First-principles data

r²SCAN run on LaGaO2 (lanthanum gallium oxide) in P4/nmm finished: net spin moment = 0.00 μB per atom
r2SCAN+rVV10 run on orthorhombic Sc2Se3 (001)/cubic Y2O3 (110) interface finished: W_sep = 1.16 J/m2, minimum interfacial distance = 1.97 angstrom, interfacial dipole energy = 1.88 eV
HSE06 with r2SCAN's spin-orbit shift run on MoTeSe/MgAl2Se4 vdW heterojunction finished: computed E_g(MgAl2Se4) = 2.10 eV, computed E_g(MoTeSe) = 1.59 eV
r2SCAN+rVV10 run on Sr2PuCl8 (strontium plutonium chloride) in C2/m finished: Pu atomic magnetic moment μ(Pu) = 3.81 μ_B
r2SCAN+U run on CdV2O4 (cadmium vanadium oxide) in I41/a finished: net spin moment = 0.00 μB per atom
r²SCAN run on HfTiNbAu in P4mm finished: minimum titanium–niobium bond distance d_min = 2.79 angstrom, minimum titanium–gold bond distance d_min = 2.88 angstrom, minimum hafnium–niobium bond distance d_min = 2.91 angstrom
HSE06 + SOC run on Sb4O5Cl2 in P21/c, p-type transport finished: max. power factor/τ (Seebeck magnitude ≥ 100 μV/K, T = 300 K) = 3.1 ×10¹⁰ W/(m K² s)
r2SCAN + SOC run on BiTeSe in C2/m (remark: The undoped crystal's own electrons and holes change the coefficient by 10 μV/K or more up to 10¹⁹ per cm³ at 300 K, up to 10²⁰ at 600 K and up to 10²⁰ at 900 K, and the second set's often at heavier doping and lower temperature too. Those values, of which some even have their sign reversed, hang on the gap, and on giving electrons and holes the same relaxation time. r2SCAN usually makes a gap too narrow. HSE06 gives these bands a gap of 0.04 eV) finished: S_undoped(300 K) = 79 μV K⁻¹, S_undoped(600 K) = 29 μV K⁻¹, S_undoped(900 K) = -6 μV K⁻¹
r²SCAN run on Y3Mg3Pd2Cu intermetallic in P-62m finished: Y-4d N(E_F) per eV per Y atom = 1.24, Pd-4d N(E_F) per eV per Pd atom = 0.12, Cu-3d N(E_F) per eV per Cu atom = 0.089
AM05 run on ordered CaAs1.75P0.25 in Cm (remark: doubtful: it includes the strain energy of another functional's geometry) finished: formation energy per atom = -0.72 eV per atom
rVV10 run on rock-salt LaO, biaxially strained by -1.5% in the (001) plane finished: mean atomic volume = 17.2 Å³ per atom
r²SCAN run on Ni9Zn2Sn intermetallic in P4/mmm finished: Ni-3d N(E_F) per eV per Ni atom = 0.71, Zn-3d N(E_F) per eV per Zn atom = 0.023, Sn-5s N(E_F) per eV per Sn atom = 0.10, Sn-5p N(E_F) per eV per Sn atom = 0.18
r²SCAN run on LiPd6Bi intermetallic in P4/mmm finished: average QTAIM charge of Li = 0.87 e, average QTAIM charge of Pd = -0.27 e, average QTAIM charge of Bi = 0.78 e
r2SCAN+U run on Rb2InWF6 (rubidium indium tungsten fluoride) in Fm-3m finished: size of the spin moment per tungsten atom with spin-orbit interaction included = 1.48 μ_B
PBEsol run on Ga4Al3As7 (gallium aluminum arsenide) in Imm2, neutral Al_i center, 28-atom simulation cell finished: computed energy gap between occupied and unoccupied states = 0.000 eV
r²SCAN run on BaAl2ZrO6 (barium aluminum zirconium oxide) in P21/c finished: minimum first-shell coordination distance d_min of Zr = 2.007 angstrom, maximum first-shell Zr–neighbour separation r_max = 2.304 angstrom
r²SCAN run on CuAl2-type Cr2B, at 1.5 GPa finished: cell parameter a = 5.101 angstrom, length of lattice vector c = 4.238 angstrom, density = 6.916 g/cm³, ⟨d_NN⟩ = 2.158 angstrom, minimum first-shell coordination distance d_min of B = 2.119 angstrom, maximum first-shell B–neighbour separation r_max = 2.178 angstrom; vs lab value: Cr2B (CuAl2 type, I4/mcm) at ambient pressure: a = 5.18, c = 4.316 Å, density = 6.53 g/cm³ (theoretical (X-ray) density)
r²SCAN run on HfRe2 intermetallic in P63/mmc finished: L* = 83, a* coordinate in CIELAB color space = 0.00, b* coordinate in CIELAB colour space = 8, C* = 8
r2SCAN+rVV10 run on La4PtTe2S in P2/m finished: formation energy per atom = -1.82 eV per atom
HSE06 + SOC run on Ba4Bi2O (barium bismuth oxide) in I4mm, p-type transport finished: Seebeck coefficient (1e+18 cm⁻³ doping, 600 K) = 414 μV K⁻¹, Seebeck coefficient (1e+19 cm⁻³ doping, 600 K) = 234 μV K⁻¹, Seebeck coefficient (1e+20 cm⁻³ doping, 600 K) = 78 μV K⁻¹
r2SCAN+rVV10 shifted to the HSE06 gap run on YH2Br in R-3m finished: zero-frequency electronic refractive index = 2.24, high-frequency dielectric constant ε_∞ = 5.02, real part of the complex refractive index at 589 nm = 2.39, double refraction at long wavelengths = 0.145, birefringence at 589 nm = 0.243, photon energy at which the direct absorption coefficient reaches 1 μm⁻¹ = 2.70 eV
HSE06 run on BaFeAsO6 in P312 (remark: not the ground state) finished: mean atomic volume = 13.4 Å³ per atom
r²SCAN run on LaTa2O5N in P21 finished: average QTAIM charge of La = 2.21 e, average QTAIM charge of Ta = 2.92 e, average QTAIM charge of O = -1.30 e, average QTAIM charge of N = -1.54 e
HISS run on ScPdAuAg intermetallic in I-4m2 finished: average DOS within approximately ±0.4 eV of the Fermi level = 0.323 states/eV per atom
r²SCAN run on Ni5Cu6 in C2/m finished: log-log slope of magnetic moment versus volume = 3.46, bulk modulus −V(∂P/∂V) = 186 GPa
r2SCAN+rVV10 with HSE06 band edges run on HfS2 (hafnium sulfide) in R-3m, Al_Hf center (remark: further charges may be stable) finished: zero-phonon line (ZPL) for electron capture at q = 0 = 1.57 eV, Franck–Condon shift for electron capture at charge 0 = 0.70 eV, ⟨ħω⟩ (e⁻ capture, initial q = 0) = 27 meV, lower-bound estimate of the Huang–Rhys parameter S for electron trapping in charge state 0 = 26.0, classical NMP barrier (e⁻ capture, initial charge state 0) = 0.27 eV, PL peak position for radiative electron capture by the 0 charge state = 0.87 eV
r²SCAN run on BaSWO6 in P3 (remark: doubtful) finished: hole conductivity effective mass (directional harmonic mean) = 2.194 mₑ
r²SCAN run on V7Si (vanadium silicide) in I4/mmm finished: EFG asymmetry parameter η at the Si site = 0.00
r2SCAN+rVV10 run on La3ScTe4 (lanthanum scandium telluride) in Cmmm finished: interband imaginary permittivity ε″ at 3 eV = 2.7, interband imaginary permittivity ε″ at 5 eV = 8.4
r²SCAN run on Zr3FeN (zirconium iron nitride) in Cmcm finished: Zr-4d N(E_F) per eV per Zr atom = 0.66, Fe-3d N(E_F) per eV per Fe atom = 0.89, N-2p N(E_F) per eV per N atom = 0.070
r2SCAN with HSE06 band edges run on Bi2O2(SeO4) in Ccce, Sn_Bi center, at the chemical potentials of the host's decomposition phases (remark: further charges may be stable) finished: E_form at the VBM (q = 0) = 2.90 eV, E_form at the VBM (q = -1) = 5.10 eV
r2SCAN+rVV10 with HSE06 band edges run on monolayer ZrS2 on Pd(111) (remark: this method failed a lab check: a barrier's change between two contacts, against spectra) finished: Schottky barrier to the conduction band = 0.598 eV, Schottky barrier to the valence band = 1.388 eV